First-principles data

DFT-r2SCAN predicts that Hf3GeC2 (#194) has a Drude plasma energy ħΩ_p of 4.93 eV, a root-mean-square Fermi velocity of 7.49 ×10⁵ m/s, a ρ0λ product of 15.8 ×10⁻¹⁶ Ω m², a ħω_p,min of 4.45 eV, a largest principal value of ωp of 5.15 eV and a ρλ product along the best axis of 14.9 ×10⁻¹⁶ Ω m².
DFT-r2SCAN gives Sr2Zn6Si3 (#189) a Drude plasma energy ħΩ_p of 2.99 eV, a root-mean-square Fermi velocity of 5.84 ×10⁵ m/s, a ρ0λ product of 33.4 ×10⁻¹⁶ Ω m², a ħω_p,min of 2.10 eV, a largest principal value of ωp of 4.25 eV and a ρλ product along the best axis of 16.9 ×10⁻¹⁶ Ω m².
DFT-r2SCAN predicts that Zr6CON2 (#146) has a Drude plasma energy ħΩ_p of 2.71 eV, a root-mean-square Fermi velocity of 3.15 ×10⁵ m/s, a ρ0λ product of 23.0 ×10⁻¹⁶ Ω m², a ħω_p,min of 2.48 eV, a largest principal value of ωp of 3.12 eV and a ρλ product along the best axis of 18.5 ×10⁻¹⁶ Ω m².
DFT-r2SCAN predicts that Ca5Ag3 (#193) has a Drude plasma energy ħΩ_p of 3.17 eV, a root-mean-square Fermi velocity of 4.50 ×10⁵ m/s, a ρ0λ product of 23.9 ×10⁻¹⁶ Ω m², a ħω_p,min of 3.10 eV, a largest principal value of ωp of 3.32 eV and a ρλ product along the best axis of 21.2 ×10⁻¹⁶ Ω m².
DFT-r2SCAN predicts that BaCu4SbP2 (P4/mmm) has a Drude plasma energy ħΩ_p of 3.98 eV, a root-mean-square Fermi velocity of 5.68 ×10⁵ m/s, a ρ0λ product of 18.8 ×10⁻¹⁶ Ω m², a ħω_p,min of 2.34 eV, a largest principal value of ωp of 4.58 eV and a ρλ product along the best axis of 14.5 ×10⁻¹⁶ Ω m².
DFT-r2SCAN gives Fe2Ga (#189) a Drude plasma energy ħΩ_p of 5.62 eV, a root-mean-square Fermi velocity of 6.60 ×10⁵ m/s, a ρ0λ product of 12.6 ×10⁻¹⁶ Ω m², a ħω_p,min of 5.12 eV, a largest principal value of ωp of 5.85 eV and a ρλ product along the best axis of 12.4 ×10⁻¹⁶ Ω m².
DFT-r2SCAN predicts that Ca2PtIn8 (#123) has a Drude plasma energy ħΩ_p of 5.11 eV, a root-mean-square Fermi velocity of 8.33 ×10⁵ m/s, a ρ0λ product of 16.7 ×10⁻¹⁶ Ω m², a ħω_p,min of 4.32 eV, a largest principal value of ωp of 5.46 eV and a ρλ product along the best axis of 15.2 ×10⁻¹⁶ Ω m².
DFT-r2SCAN gives PdZn2 (#35) a Drude plasma energy ħΩ_p of 3.58 eV, a root-mean-square Fermi velocity of 6.16 ×10⁵ m/s, a ρ0λ product of 25.8 ×10⁻¹⁶ Ω m², a ħω_p,min of 2.81 eV, a largest principal value of ωp of 4.18 eV and a ρλ product along the best axis of 19.9 ×10⁻¹⁶ Ω m².
DFT-r2SCAN predicts that La2CoPt (#38) has a Drude plasma energy ħΩ_p of 2.75 eV, a root-mean-square Fermi velocity of 3.47 ×10⁵ m/s, a ρ0λ product of 23.7 ×10⁻¹⁶ Ω m², a ħω_p,min of 2.48 eV, a largest principal value of ωp of 3.00 eV and a ρλ product along the best axis of 21.2 ×10⁻¹⁶ Ω m².
DFT-r2SCAN predicts that NbMnFe4 (#216) has a Drude plasma energy ħΩ_p of 3.04 eV, a root-mean-square Fermi velocity of 3.24 ×10⁵ m/s, a ρ0λ product of 19.5 ×10⁻¹⁶ Ω m² and a spin polarization P of the electric current of 23 %.
DFT-r2SCAN predicts that Ti3Ta3Pt2 (#25) has a Drude plasma energy ħΩ_p of 3.05 eV, a root-mean-square Fermi velocity of 3.67 ×10⁵ m/s, a ρ0λ product of 21.0 ×10⁻¹⁶ Ω m², a ħω_p,min of 2.91 eV, a largest principal value of ωp of 3.13 eV and a ρλ product along the best axis of 18.6 ×10⁻¹⁶ Ω m².
DFT-r2SCAN gives Ba2AgZn3In4 (#115) a Drude plasma energy ħΩ_p of 4.64 eV, a root-mean-square Fermi velocity of 6.73 ×10⁵ m/s, a ρ0λ product of 16.2 ×10⁻¹⁶ Ω m², a ħω_p,min of 4.00 eV, a largest principal value of ωp of 4.93 eV and a ρλ product along the best axis of 14.0 ×10⁻¹⁶ Ω m².
DFT-r2SCAN predicts that Ba2CaPtO6 (#225) has a Drude plasma energy ħΩ_p of 1.13 eV, a root-mean-square Fermi velocity of 1.66 ×10⁵ m/s, a ρ0λ product of 72.6 ×10⁻¹⁶ Ω m² and a spin polarization P of the electric current of -100 %.
DFT-r2SCAN gives NbAs (Cmcm) a Drude plasma energy ħΩ_p of 3.26 eV, a root-mean-square Fermi velocity of 4.13 ×10⁵ m/s, a ρ0λ product of 20.4 ×10⁻¹⁶ Ω m², a ħω_p,min of 3.00 eV, a largest principal value of ωp of 3.48 eV and a ρλ product along the best axis of 20.0 ×10⁻¹⁶ Ω m².
DFT-r2SCAN gives La3Zn4In4 (#71) a Drude plasma energy ħΩ_p of 2.67 eV, a root-mean-square Fermi velocity of 3.73 ×10⁵ m/s, a ρ0λ product of 28.1 ×10⁻¹⁶ Ω m², a ħω_p,min of 2.53 eV, a largest principal value of ωp of 2.75 eV and a ρλ product along the best axis of 26.5 ×10⁻¹⁶ Ω m².
DFT-r2SCAN predicts that LaY2Ga4 (#71) has a Drude plasma energy ħΩ_p of 2.87 eV, a root-mean-square Fermi velocity of 3.70 ×10⁵ m/s, a ρ0λ product of 23.9 ×10⁻¹⁶ Ω m², a ħω_p,min of 2.06 eV, a largest principal value of ωp of 3.70 eV and a ρλ product along the best axis of 15.0 ×10⁻¹⁶ Ω m².
DFT-r2SCAN predicts that Mg8Sb (I4/mmm) has a Drude plasma energy ħΩ_p of 6.12 eV, a root-mean-square Fermi velocity of 9.10 ×10⁵ m/s, a ρ0λ product of 12.8 ×10⁻¹⁶ Ω m², a ħω_p,min of 5.89 eV, a largest principal value of ωp of 6.56 eV and a ρλ product along the best axis of 11.0 ×10⁻¹⁶ Ω m².
DFT-r2SCAN gives TaRuSi (#62) a Drude plasma energy ħΩ_p of 3.14 eV, a root-mean-square Fermi velocity of 2.92 ×10⁵ m/s, a ρ0λ product of 16.0 ×10⁻¹⁶ Ω m², a ħω_p,min of 2.51 eV, a largest principal value of ωp of 3.80 eV and a ρλ product along the best axis of 12.1 ×10⁻¹⁶ Ω m².
DFT-r2SCAN predicts that NdNi2Sb2 (I4/mmm) has a Drude plasma energy ħΩ_p of 4.33 eV, a root-mean-square Fermi velocity of 6.44 ×10⁵ m/s, a ρ0λ product of 17.3 ×10⁻¹⁶ Ω m², a ħω_p,min of 4.16 eV, a largest principal value of ωp of 4.65 eV and a ρλ product along the best axis of 15.1 ×10⁻¹⁶ Ω m².
r2SCAN+rVV10 gives Sr2Y4Sb3N2 (#139) a Drude plasma energy ħΩ_p of 1.74 eV, a root-mean-square Fermi velocity of 3.51 ×10⁵ m/s, a ρ0λ product of 59.5 ×10⁻¹⁶ Ω m², a ħω_p,min of 0.25 eV, a largest principal value of ωp of 2.13 eV and a ρλ product along the best axis of 40.0 ×10⁻¹⁶ Ω m².
DFT-r2SCAN gives ZrRh2Pt (#123) a Drude plasma energy ħΩ_p of 5.64 eV, a root-mean-square Fermi velocity of 5.59 ×10⁵ m/s, a ρ0λ product of 9.03 ×10⁻¹⁶ Ω m², a ħω_p,min of 5.58 eV, a largest principal value of ωp of 5.67 eV and a ρλ product along the best axis of 8.83 ×10⁻¹⁶ Ω m².
DFT-r2SCAN predicts that Pd8Cu2Ga (C2/m) has a Drude plasma energy ħΩ_p of 3.93 eV, a root-mean-square Fermi velocity of 3.07 ×10⁵ m/s, a ρ0λ product of 13.2 ×10⁻¹⁶ Ω m², a ħω_p,min of 3.42 eV, a largest principal value of ωp of 4.46 eV and a ρλ product along the best axis of 11.5 ×10⁻¹⁶ Ω m².
As measured, Pd (Fm-3m) has a plasma energy of 6.5 eV (crystalline, Drude fit). DFT-r2SCAN gives hcp Pd (P63/mmc) a Drude plasma energy ħΩ_p of 6.65 eV, a root-mean-square Fermi velocity of 4.34 ×10⁵ m/s, a ρ0λ product of 6.06 ×10⁻¹⁶ Ω m², a ħω_p,min of 6.48 eV, a largest principal value of ωp of 6.99 eV and a ρλ product along the best axis of 5.94 ×10⁻¹⁶ Ω m².
DFT-r2SCAN gives ScZr5C6 (#12) a Drude plasma energy ħΩ_p of 4.34 eV, a root-mean-square Fermi velocity of 6.34 ×10⁵ m/s, a ρ0λ product of 17.5 ×10⁻¹⁶ Ω m², a ħω_p,min of 4.25 eV, a largest principal value of ωp of 4.42 eV and a ρλ product along the best axis of 16.8 ×10⁻¹⁶ Ω m².